Calculated properties

| compound | method | remark | result |
|---|---|---|---|
| Bi4Se3(0001) (R-3m) on a Pm(0001) (P63/mmc) substrate | r2SCAN+rVV10 | - | work of interfacial separation 2.11 J m-2; minimum distance across the interface d_min 2.74 Å; Φ(Bi4Se3) − Φ(Pm) 1.47 eV |
| SrO2(001) (I4/mmm) on an Al2O3(01-12) (R-3c) substrate | r2SCAN+rVV10 | - | work of interfacial separation 1.60 J m-2; minimum distance across the interface d_min 1.95 Å; potential step due to the interface dipole -1.99 eV |
| PbZrO3(001) (Pbam) on a GaSb(100) (F-43m) substrate | r2SCAN+rVV10 | - | work of interfacial separation 1.13 J m-2; minimum distance across the interface d_min 1.87 Å; potential step due to the interface dipole -1.22 eV |
| La2SiO5(10-1) (P21/c) on a ZrO2(110) (Fm-3m) substrate | r2SCAN+rVV10 | - | work of interfacial separation 1.49 J m-2; minimum distance across the interface d_min 2.02 Å; potential step due to the interface dipole 0.31 eV |
| Zr3GeO8(001) (I-42m) on a SrO2(001) (I4/mmm) substrate | r2SCAN+rVV10 | - | work of interfacial separation 1.05 J m-2; minimum distance across the interface d_min 2.49 Å; potential step due to the interface dipole 0.91 eV |
| Zr(0001) (P63/mmc) on a SrAg5(0001) (P6/mmm) substrate | r2SCAN+rVV10 | - | work of interfacial separation 2.85 J m-2; minimum distance across the interface d_min 2.91 Å; Φ(Zr) − Φ(SrAg5) 0.185 eV |
| CaF2(110) (Fm-3m) on a Dy2O3(110) (Ia-3) substrate | r2SCAN+rVV10 | - | work of interfacial separation 2.08 J m-2; minimum distance across the interface d_min 2.22 Å; potential step due to the interface dipole -0.20 eV |
| TiAl(101) (P4/mmm) on a BaTe(100) (Fm-3m) substrate | r2SCAN+rVV10 | this method failed a lab check: work of separation | work of interfacial separation 1.06 J m-2 |